DFT results

r²SCAN+U gives Sr2MnCrO6 (Fm-3m, no. 225) a reflectivity (450 nm) of 28 %, a reflectivity (550 nm) of 24 %, a reflectivity (633 nm) of 25 % and a reflectivity (650 nm) of 25 %.

HSE06+D3 predicts that CS2 (Pbcn, no. 60) (at a pressure of 1.5 GPa) has an electron effective mass m* of 1.07 m₀.

hybrid DFT (HSE06) predicts that YTaGa (P4/nmm, no. 129) (remark: doubtful: it includes the strain energy of another functional's geometry) has an E_f of -0.46 eV per atom.

DFT (r2SCAN) predicts that Cu2Cr3TiS8 (R-3m, no. 166) has an elastic modulus c11 of 157 GPa, an elastic modulus c12 of 74.2 GPa, an elastic modulus c13 of 66.2 GPa, an elastic modulus c33 of 141 GPa, an elastic modulus c44 of 37.2 GPa and an elastic modulus c14 of 2.7 GPa.

DFT (r2SCAN) gives Ti2Co2Pd (P4/mbm, no. 127) a magnetic ordering temperature in the mean-field approximation of 573 K and a Weiss temperature θ_W of 485 K.

hybrid DFT (HSE06) gives ordered CdSiAs0.5P1.5 (C2, no. 5) a computed direct band gap of 1.91 eV.

r²SCAN+U gives Ag2CuFeO4 (P2/m, no. 10) a mean atomic volume of 12.1 Å³/atom.

r²SCAN+D3(BJ)-ATM predicts that Sr2Ir (C2/m, no. 12) has a mean atomic volume of 31.0 Å³/atom.

r²SCAN+rVV10 gives a BaNbO3(100) [Pm-3m]/PbS(100) [Fm-3m] junction a shortest interatomic distance across the interface of 2.59 Å.

DFT (r2SCAN) predicts that Sc3BiSb2 (Immm) has a net magnetization of 0.00 μB per atom.

DFT (r2SCAN) predicts that the (010) face of BaWN3 (C2/m, no. 12) (thickness t = 5.8 Å) has a surface energy σ of 0.90 J m⁻².

DFT (r2SCAN) predicts that KEu(NH2)4 (C2/c, no. 15) has an energy above the ground-state hull of 5 meV atom⁻¹, a cohesive energy of 3.41 eV per atom and a ρ of 2.64 g/cm3.

DFT (r2SCAN) predicts that SrPdIn4 (Cmcm, no. 63) has an rms displacement of Sr along the a axis at 298 K of 0.102 Å, a root-mean-square displacement of strontium atoms along b at 298 K of 0.098 Å, a root-mean-square displacement of strontium along the c axis at 298 K of 0.117 Å, an rms displacement of Pd along the a axis at 298 K of 0.096 Å, a root-mean-square displacement of palladium atoms along b at 298 K of 0.099 Å and a root-mean-square displacement of palladium along the c axis at 298 K of 0.102 Å.

PET-MAD-S 1.6 (machine-learned potential) predicts that Al2TeSe4 (I4/m, no. 87) has a bulk elastic modulus of 23 GPa.

hybrid DFT (HSE06) predicts that RbAlS2 (Ama2, no. 40) has a computed min. direct gap of 4.299 eV, a median photon energy hν for optical transitions of 8.489 eV and an energy relative to the Immm phase of -4.90 meV atom⁻¹.

hybrid DFT (HSE06) predicts that CdHg2Te3 (P3m1, no. 156) (remark: doubtful: it includes the strain energy of another functional's geometry) has an E_f of -0.38 eV per atom.